When SiSb [P4/nmm] is calculated with GGA-PBEsol, the total spin moment is 0.00 μB/formula unit.

When monoclinic CaOHBr [#12] is calculated with r2SCAN+rVV10, the total spin moment is 0.00 μB/formula unit.